Calculated properties

TiNaRbO3 in Cmcm
functional: r²SCAN
total spin moment: 0.00 μB/formula unit

CoSc2As in P21/m
functional: r²SCAN
total spin moment: 0.00 μB/formula unit

Co4Rh in I4/m
functional: r²SCAN+rVV10
total spin moment: 8.53 μB/formula unit

Mg9Sc9KB30 in P31m
functional: DFT-LDA
total spin moment: 0.00 μB/formula unit

BiTe5 in Cmcm
functional: rev-vdW-DF2
total spin moment: 0.00 μB/formula unit

Ta2Hf2Si2O13 in C2
functional: GGA-PBE
total spin moment: 0.00 μB/formula unit

RuLaSi3 in I4mm
functional: GGA-PBEsol
total spin moment: 0.00 μB/formula unit

Bi3Te4 in P-3m1
functional: optB86b-vdW
total spin moment: 0.00 μB/formula unit

Sc3Ti3In2 in Pm
functional: r²SCAN
total spin moment: 6.84 μB/formula unit

CrLa2CaO6 in R-3
functional: GGA-PBEsol
remark: another spin order may be lower
total spin moment: 2.0 μB/formula unit

BiPdGd in P42/mmc
functional: GGA-PBEsol
remark: another spin order may be lower
total spin moment: 7.16 μB/formula unit

wollastonite (CaSiO3) in P-1
functional: HSE
total spin moment: 0.00 μB/formula unit